First-principles data

We ran r²SCAN+U on Mg2FeSbO6 (R3) (at 600 K) and found that its a-axis phonon thermal conductivity κ<sub>ph</sub> is 5.5 W/mK, its b-axis lattice thermal conductivity is 5.5 W/mK and its phonon thermal conductivity parallel to c is 5.8 W/mK. When CsNdCdTe3 (Cmcm) is calculated with r²SCAN (remark: 4f levels left out), the calculated VBM–CBM gap is 1.88 eV. We ran r²SCAN+rVV10 with HSE06 band edges on tetragonal WSi<sub>2</sub>(001)/tetragonal PtS(101) (remark: this method failed a lab check: a barrier's change between two metals on one substrate) and found that its n-type Schottky barrier is 0.95 eV and its p-type Schottky barrier is 0.62 eV. We ran r²SCAN on monoclinic tridymite (SiO<sub>2</sub>) (No. 9) and found that its density ρ is 2.25 g cm⁻³, its decomposition energy (negative if stable) is 7 meV atom⁻¹ and its atomisation energy per atom is 6.46 eV atom⁻¹. In experiments on SiO2 (hexagonal quartz-like), the density is 2.65 g/cm³. In experiments on SiO2 (phase not stated), the cohesive energy is 1861.3 kJ/mol (atomization enthalpy from thermochemical formation enthalpies). When LaNi<sub>4</sub>Al<sub>8</sub> (No. 139) is calculated with r²SCAN, the unscreened intraband plasma energy is 4.07 eV, the lowest bare plasma energy over all polarisations is 3.75 eV, the lowest plasmon energy is 15.91 eV, the opaque-surface solar absorptance α<sub>sol</sub> is 42 %, the luminous transmittance T<sub>lum</sub> for a 10 nm thin film is 23 % and the hyperbolic window width is 0.00 eV. When Pr<sub>2</sub>Mo<sub>2</sub>C<sub>3</sub> (No. 14) is calculated with r²SCAN, the reflectance at 450 nm is 43 %, the reflectance at 550 nm is 45 %, the reflectance at 633 nm is 47 % and the reflectance at 650 nm is 48 %. When bcc Na(110) on rhombohedral Ag<sub>3</sub>AsSe<sub>3</sub>(11-20) is calculated with r²SCAN+rVV10 (remark: this method failed a lab check: work of separation), the work of separation is 0.952 J/m^2. We ran HISS on a nanosheet of LaTlI and found that its ionization potential is 4.29 eV.